Calculated properties

formula & symmetry & system & functional & remark & result \\
\hline
Ca(H₂SO₄)₂(HSO₄)₂ & #2 & (001) surface, HO termination above O, from the bulk band edges & HSE06 & - & surface EA 1.31 eV \\
LaY(AsO₄)₂ & #82 & (001) surface, 2 O termination above YAs, from the bulk band edges & r2SCAN & - & surface EA 3.00 eV \\
C₇H₁₄Ag₂N₄S₂ & #2 & (001) surface, N termination above AgC, from the bulk band edges & HSE06 & - & surface EA 2.80 eV \\
chalcopyrite beryllium silicon nitride & - & (102) surface, BeSiN₂ termination above BeSiN₂, from the bulk band edges & HSE06 & - & surface EA 2.82 eV \\
HgPH₃ & #11 & 2D sheet, layer number N = 1 & r2SCAN+rVV10 & - & surface EA 2.87 eV \\
AgIn₂AsTe₂ & #119 & (001) surface, a half-occupied layer of Ag termination above Te, from the bulk band edges & r2SCAN+rVV10 & - & surface EA 4.73 eV \\
Ag₃VSe₃S & #160 & (101̄1) surface, a half-occupied layer of Ag termination above 2 Se, from the bulk band edges & r2SCAN+rVV10 & - & surface EA 3.71 eV \\
Cu2CrS4 & P-42m & (001) surface, ending in 2 S over Cu2Cr, from the bulk band edges & r2SCAN+rVV10 & - & surface EA 5.23 eV \\
SmCuO₂ & #166 & (011̄5) surface, a half-occupied layer of SmO₂ termination above Cu, from the bulk band edges & HSE06 & 4f levels left out & surface EA 2.14 eV \\
Ba₂ZnF₆ & #64 & (110) surface, F termination above Ba, from the bulk band edges & HSE06 & - & surface EA 0.36 eV \\
Pd₂P₂O₇ (palladium pyrophosphate) & #15 & (100) surface, a half-occupied layer of Pd termination above O, from the bulk band edges & r2SCAN & - & surface EA 5.29 eV \\
IrV₃O₉ & #15 & (001) surface, a half-occupied layer of IrO termination above O, from the bulk band edges & r2SCAN+U & - & surface EA 5.54 eV \\
MgSnN₂ (magnesium tin nitride) & - & slab model of the (100) surface, ~9 Å thick ({10-10} of the parent hexagonal lattice) & MGGAC & - & EA 4.35 eV \\
Ba₂Sn & #62 & (101) surface, BaSn termination above Ba, from the bulk band edges & HSE06 & - & surface EA 2.29 eV \\
glaserite-type K₃YV₂O₈ & - & (011̄2) surface, O termination above KO, from the bulk band edges & HSE06 & - & surface EA 2.52 eV \\
Ba2MnO3 & C2/c & (010) surface, ending in half a plane of Mn4O2 over 2 O, from the bulk band edges & HSE06 & - & surface EA 0.18 eV \\
NaLiBe2As2 & P-3m1 & (11-20) surface, 7.6 Å film & sX-LDA & - & surface EA 3.19 eV \\
BaZrO₃ (BZO) & #74 & (001) surface, a half-occupied layer of O termination above BaZrO, from the bulk band edges & r2SCAN & - & surface EA 2.56 eV \\
MnS2 & P63mc & sheet, 1 layer & MS1 & - & surface EA 5.57 eV \\
C₇H₉BrCuN & #15 & (110) surface, a half-occupied layer of H termination above H (out of CH), CH (out of C₂H), H, H, a half-occupied layer of C, C, C (out of C₂H), C (out of CH), 3 H, C, a half-occupied layer of H and C, from the bulk band edges & r2SCAN+rVV10 & - & surface EA 1.87 eV \\
CaVO3 & P-1 & (010) surface, ending in O over VO, from the bulk band edges & HSE06 & - & surface EA 4.53 eV \\
Zn₄Ta₂O₉ & #165 & (0001) surface, Zn termination above 3 O, from the bulk band edges & HSE06 & - & surface EA 2.22 eV \\
Mg₂Si (magnesium silicide) & #225 & (110) surface, Mg₂Si termination above Mg₂Si, from the bulk band edges & r2SCAN & - & surface EA 3.59 eV \\
CaSi2B2O8 & Pnma & (100) surface, ending in O over 2 B, 2 O and 2 O, from the bulk band edges & HSE06 & - & surface EA 0.47 eV \\